Calculated properties

Crystal, Space group, Theory, Result
Ti6C5F, C2/m, r2SCAN, imaginary part of the interband dielectric function at 3 eV 14; imaginary part of the interband dielectric function at 5 eV 10
Ga2ZrSc, Amm2, r2SCAN, imaginary part of the interband dielectric function at 0.5 eV 58; imaginary part of the interband dielectric function at 0.75 eV 32; imaginary part of the interband dielectric function at 1 eV 26; imaginary part of the interband dielectric function at 1.25 eV 19; imaginary part of the interband dielectric function at 1.5 eV 18; imaginary part of the interband dielectric function at 2 eV 14
SnGaZr, Cmcm, r2SCAN, imaginary part of the interband dielectric function at 3 eV 19; imaginary part of the interband dielectric function at 5 eV 11
SnCa2SbN, P4/mmm, r2SCAN, imaginary part of the interband dielectric function at 3 eV 9.2; imaginary part of the interband dielectric function at 5 eV 8.0